Simulation summary

AlFe3Mg2 (R-3m, #166) by r²SCAN => D_calc 4.44 g cm⁻³, energy relative to the most stable decomposition products 141 meV per atom, crystal binding energy relative to isolated atoms 3.49 eV/atom, N(EF) 0.66 per eV per atom
MgV2O4 (P-1) by r²SCAN+U => hole effective mass mh* at 11° to the [1−10] axis 1.8 mₑ, hole effective mass at 16° from the normal to the ab plane 12 mₑ, hole effective mass mh* at 29° to the [11−1] axis 31 mₑ
Cd2Hg2MgSe5 (I-4m2, #119) by r²SCAN+rVV10 => me* 0.08 mₑ
Zn5IrTi2 (Pbam, #55) by r²SCAN => avg. Bader charge (Ti) 1.36 e, avg. Bader charge (Ir) -1.57 e, avg. Bader charge (Zn) -0.23 e